Simulation summary

YCo3O6 (C2/m), (010) surface, ending in CoO2 over YCoO2; r2SCAN+U; energy of filled surface states above the top of the valence band 0.58 eV; energy of the lowest unoccupied surface state below the CBM 0.86 eV; mean tensile surface stress (τ_11 + τ_22)/2 -0.9 N/m
(100) strontium bismuth tantalate surface (Aea2), outermost layer a half layer of O, subsurface SrBi2Ta2O3; r2SCAN; energy of filled surface states above the top of the valence band 0.20 eV; mean tensile surface stress (τ_11 + τ_22)/2 0.0 N/m
(001) Ba3Ge2B6O16 surface (P-1), outermost layer O, subsurface Ge, O, O and O; r2SCAN; energy of filled surface states above the top of the valence band 2.33 eV; mean tensile surface stress (τ_11 + τ_22)/2 0.9 N/m
(1-11) Au2SnF8 surface (P-1), outermost layer F, subsurface F and AuF; r2SCAN+rVV10; energy of filled surface states above the top of the valence band 0.40 eV; mean tensile surface stress (τ_11 + τ_22)/2 1.3 N/m
(010) Cs2Ni(NO3)4 surface (P-1), outermost layer a half layer of O, subsurface a half layer of O, a half layer of O, N, a half layer of O and N; r2SCAN+U; energy of filled surface states above the top of the valence band 1.02 eV; energy of the lowest unoccupied surface state below the CBM 0.69 eV; mean tensile surface stress (τ_11 + τ_22)/2 -0.2 N/m
(011) BaCuScSe3 surface (Cmcm), outermost layer Cu, subsurface 2 Se; r2SCAN; energy of filled surface states above the top of the valence band 0.26 eV; mean tensile surface stress (τ_11 + τ_22)/2 0.8 N/m
B6P (R-3m), (01-12) surface, ending in B over 2 B; r2SCAN; energy of filled surface states above the top of the valence band 0.45 eV; mean tensile surface stress (τ_11 + τ_22)/2 -0.8 N/m
YAM (YAM), (001) face, outermost layer a half layer of O, subsurface O, Y, Y, O, O, Al, AlO3, Y, Y, O, O, O, O, Y, Y, AlO3, Al, O, O, Y, Y, O and 2 O; r2SCAN; energy of filled surface states above the top of the valence band 0.37 eV; energy of the lowest unoccupied surface state below the CBM 1.05 eV; mean tensile surface stress (τ_11 + τ_22)/2 1.3 N/m
(100) melilite-type strontium zinc silicate surface, outermost layer O, subsurface Sr; r2SCAN; energy of filled surface states above the top of the valence band 0.68 eV; energy of the lowest unoccupied surface state below the CBM 0.21 eV; mean tensile surface stress (τ_11 + τ_22)/2 0.8 N/m
Li2CdSiS4 (Pmn21), (110) surface, ending in Cd over S; r2SCAN; energy of filled surface states above the top of the valence band 0.17 eV; mean tensile surface stress (τ_11 + τ_22)/2 0.0 N/m
(001) BaCrP2O7 surface (P-1), outermost layer BaO, subsurface PO2; r2SCAN+U; energy of filled surface states above the top of the valence band 0.32 eV; mean tensile surface stress (τ_11 + τ_22)/2 -0.3 N/m
(010) silver dicyanamide surface (Pnma), outermost layer AgC2N3, subsurface AgC2N3; r2SCAN+rVV10; energy of filled surface states above the top of the valence band 0.10 eV; mean tensile surface stress (τ_11 + τ_22)/2 0.1 N/m
(100) C5H6N3NaO7 surface (P21/m), outermost layer 2 H, subsurface H2O4; r2SCAN+rVV10; energy of filled surface states above the top of the valence band 0.27 eV; mean tensile surface stress (τ_11 + τ_22)/2 0.3 N/m
Sr3IrO6 (P21/c), (010) surface, ending in O over O and SrO; r2SCAN; energy of filled surface states above the top of the valence band 0.23 eV; mean tensile surface stress (τ_11 + τ_22)/2 0.0 N/m
(210) Ca2BN2H surface (Pnma), outermost layer N, subsurface H; r2SCAN; energy of filled surface states above the top of the valence band 0.16 eV; mean tensile surface stress (τ_11 + τ_22)/2 0.2 N/m
Ba3Al4O9 (P-1), (001) surface, ending in AlO over 2 O; r2SCAN; energy of filled surface states above the top of the valence band 0.57 eV; energy of the lowest unoccupied surface state below the CBM 0.21 eV; mean tensile surface stress (τ_11 + τ_22)/2 0.5 N/m
(10-2) CuMg(SeO4)2 surface (P21/c), outermost layer O, subsurface a half layer of Cu and O; r2SCAN; energy of filled surface states above the top of the valence band 0.18 eV; energy of the lowest unoccupied surface state below the CBM 0.21 eV; mean tensile surface stress (τ_11 + τ_22)/2 0.4 N/m
(10-11) ScGa(BO3)2 surface (R-3), outermost layer a half layer of Ga, subsurface O; r2SCAN; energy of filled surface states above the top of the valence band 0.48 eV; mean tensile surface stress (τ_11 + τ_22)/2 -0.3 N/m
(101) CuScOSe surface (P4/nmm), outermost layer Sc, subsurface CuO; r2SCAN; energy of filled surface states above the top of the valence band 0.36 eV; mean tensile surface stress (τ_11 + τ_22)/2 0.4 N/m
(10-11) corundum-type indium sulfide surface, outermost layer S, subsurface In; r2SCAN; energy of filled surface states above the top of the valence band 0.34 eV; mean tensile surface stress (τ_11 + τ_22)/2 1.3 N/m
NiC2O4 (P21/c), (001) surface, ending in O over O and C; r2SCAN+U; energy of filled surface states above the top of the valence band 0.23 eV; energy of the lowest unoccupied surface state below the CBM 0.10 eV; mean tensile surface stress (τ_11 + τ_22)/2 0.8 N/m
dolerophanite (copper oxysulfate), (001) face, outermost layer O, subsurface S; r2SCAN; energy of filled surface states above the top of the valence band 0.14 eV; mean tensile surface stress (τ_11 + τ_22)/2 0.0 N/m
KSi2P3 (C2/c), (110) surface, ending in 2 P over 2 Si; r2SCAN; energy of filled surface states above the top of the valence band 1.09 eV; mean tensile surface stress (τ_11 + τ_22)/2 0.7 N/m
Sr2YbTaO6 (P21/c), (010) surface, ending in O over O and SrO; r2SCAN; energy of filled surface states above the top of the valence band 0.26 eV; mean tensile surface stress (τ_11 + τ_22)/2 1.0 N/m
AlPO4·2H2O (P21/c), (10-1) surface, ending in H (out of OH) over O (out of AlPO3H), H, O (out of OH), H (out of OH), O, AlPO2H (out of AlPO3H), OH, O (out of OH) and AlPO3H; r2SCAN; energy of filled surface states above the top of the valence band 0.35 eV; energy of the lowest unoccupied surface state below the CBM 0.22 eV; mean tensile surface stress (τ_11 + τ_22)/2 0.6 N/m